Computed values

Task: estimate the r²SCAN+rVV10 result for ZrSe2S in P21/m.
Answer: energy above hull 45 meV/atom, cohesive energy 4.90 eV/atom and density 4.97 g/cm³

Task: estimate the r²SCAN+rVV10 result for LiPuSbS4 in Imma.
Answer: energy above hull 66 meV/atom, cohesive energy 4.09 eV/atom, density 4.83 g/cm³ and formation energy with spin-orbit coupling -1.182 eV/atom

Task: estimate the r²SCAN result for Ag6MgF8 in R-3.
Answer: energy above hull 24 meV/atom, cohesive energy 3.40 eV/atom and density 6.73 g/cm³

Q: What does r²SCAN+U give for La2CuFeO6 in R-3?
A: The energy above hull is 0.0 meV/atom and the density is 6.94 g/cm³.

Q: What does r²SCAN give for Pr2SmN3 in P-3m1 (remark: 4f levels left out)?
A: The energy above hull is 7 meV/atom and the density is 7.63 g/cm³.

Task: estimate the r²SCAN result for KLa(CO3)2 in C2/c.
Answer: energy above hull 0.0 meV/atom, cohesive energy 6.02 eV/atom and density 3.44 g/cm³

Task: estimate the r²SCAN+U result for Li6MnV3(PO4)6 in P1.
Answer: energy above hull 21 meV/atom and density 2.99 g/cm³

Q: What does r²SCAN give for Rb2Pu3RuO12 in P2?
A: The energy above hull is 98 meV/atom, the cohesive energy is 5.17 eV/atom, the density is 6.29 g/cm³ and the formation energy with spin-orbit coupling is -2.379 eV/atom.

Q: What does r²SCAN give for LaPaN2Te in I4mm?
A: The energy above hull is 0.0 meV/atom, the cohesive energy is 6.38 eV/atom, the density is 8.25 g/cm³ and the formation energy with spin-orbit coupling is -1.962 eV/atom.

Q: What does r²SCAN give for Ba3BiRu2O9 in C2/c?
A: The energy above hull is 6 meV/atom, the cohesive energy is 5.14 eV/atom, the density is 7.08 g/cm³ and the formation energy with spin-orbit coupling is -2.006 eV/atom.

Task: estimate the r²SCAN+rVV10 result for C25H34O3 in P1.
Answer: energy above hull 138 meV/atom, cohesive energy 4.69 eV/atom and density 1.24 g/cm³

Q: What does r²SCAN+U give for SrEuNiO2Br2 in I4mm?
A: The energy above hull is 133 meV/atom and the density is 5.92 g/cm³.